At the HSE level, a neutral Au vacancy in YAuBi2 in P4/mmm, no. 123 (32-atom simulation cell) shows a density of states within about 0.4 eV of the Fermi level of 0.410 states/eV per atom. At the HSE level, Sb replacing Ta (next to 6 C) in TaNbCN in P3m1, no. 156 (1/12 substitution) shows a density of states within about 0.4 eV of the Fermi level of 0.284 states/eV per atom. According to GGA-PBEsol, Ga replacing Al (site 1 of 3) in CuAl5 in P4/mmm, no. 123 (1/20 substitution) has a density of states within about 0.4 eV of the Fermi level of 0.344 states/eV per atom. At the HSEsol level, La2NiPtZn in Cm, no. 8 shows a density of states within about 0.4 eV of the Fermi level of 0.514 states/eV per atom and an energy of mixing from La2Ni2Zn and La2Pt2Zn in the Immm structure of -8.550 meV/atom. At the optB86b-vdW level, Nb2VCN2 in Amm2 shows a density of states within about 0.4 eV of the Fermi level of 0.505 states/eV per atom. At the optPBE-vdW level, a neutral Cu vacancy (site 2 of 2) in Au12Cu3Zn in P4/mmm, no. 123 (32-atom simulation cell) shows a density of states within about 0.4 eV of the Fermi level of 0.292 states/eV per atom. According to WC, purple plague (AuAl2) in Fm-3m, no. 225 has a density of states within about 0.4 eV of the Fermi level of 0.300 states/eV per atom, a shear modulus (Hill average) of 38.49 GPa, a Young's modulus (Hill average) of 103.2 GPa, an elastic constant C11 of 145.2 GPa, an elastic constant C12 of 89.14 GPa and an elastic constant C44 of 47.61 GPa. At the HSE level, Sc3N2 in P-3m1, no. 164 shows a density of states within about 0.4 eV of the Fermi level of 0.276 states/eV per atom. At the MS-B86bl level, a neutral Cr vacancy in Ti2Cr2CN3 in R-3m (32-atom cell) shows a density of states within about 0.4 eV of the Fermi level of 0.407 states/eV per atom, a spin polarisation near the Fermi level of 21.94 %, a net spin moment of the cell of 14.47 μB and a largest spin moment on one atom of 2.400 μB. According to rVV10, W2Re2TeSSe6 in Pm, no. 6 has a density of states within about 0.4 eV of the Fermi level of 0.397 states/eV per atom, a shear modulus (Hill average) of 26.91 GPa, a Young's modulus (Hill average) of 67.39 GPa, a highest zone-centre vibration of the computed cell of 363.2 cm⁻¹ and a Poisson's ratio (Hill average) of 0.252. According to PBEsol+SOC, Ni9GaGe2 in P-3m1, no. 164 has a density of states within about 0.4 eV of the Fermi level of 0.920 states/eV per atom, a largest spin moment on one atom of 0.077 μB and a largest orbital moment on one atom, in size of 0.006 μB. According to HSE, Ni replacing Si (site 3 of 3) in La2RhPt3Si4 in P-4m2, no. 115 (doped with 25% nickel) (remark: doubtful: the average over energy may be far from the value at the Fermi level itself, and can even change the other way) has a density of states within about 0.4 eV of the Fermi level of 0.350 states/eV per atom. At the GGA-PBEsol level, Mn replacing Rh in ScRh2CoB in P4/mmm, no. 123 (1/12 substitution) shows a density of states within about 0.4 eV of the Fermi level of 0.576 states/eV per atom, a spin polarisation near the Fermi level of -38.65 %, a net spin moment of the cell of 7.622 μB and a largest spin moment on one atom of 2.219 μB. At the DFT-LDA level, romarchite (SnO) shows a density of states within about 0.4 eV of the Fermi level of 0.072 states/eV per atom. At the GGA-PBEsol level, Mo6B2Ge in P312, no. 149 shows a density of states within about 0.4 eV of the Fermi level of 0.601 states/eV per atom, a shear modulus (Hill average) of 68.78 GPa, a Young's modulus (Hill average) of 182.9 GPa, a highest zone-centre vibration of the computed cell of 665.9 cm⁻¹, an energy of mixing from Mo2Ge and Mo2B in the P-31m structure of 177.2 meV/atom and a Poisson's ratio (Hill average) of 0.330. At the r²SCAN level, La4SiSbSe2 in Imma shows a density of states within about 0.4 eV of the Fermi level of 0.361 states/eV per atom.